{"compound": "Co5 Ni3 Te16", "space_group": "P2/m, No. 10", "method": "r²SCAN", "ρ [g/cm^3]": 7.65, "energy of cohesion [eV per atom]": 3.24, "electronic density of states at the Fermi level N(EF) [per eV per atom]": 0.36}
{"compound": "PoSe", "space_group": "P4/mmm", "method": "r²SCAN", "K0 [GPa]": 50}
{"compound": "As1 Nb1 P1 Ta1", "space_group": "Pmm2, No. 25", "system": "(001) in-plane biaxial strain of -3%, no out-of-plane cell relaxation", "method": "GGA-PBEsol", "minimum optical phonon frequency ω_min at the Γ point (imaginary modes negative) [cm⁻¹]": 70.91}
{"compound": "Ge1 Li2 Mn2 O5", "space_group": "Cm, No. 8", "method": "r²SCAN", "K0 [GPa]": 84}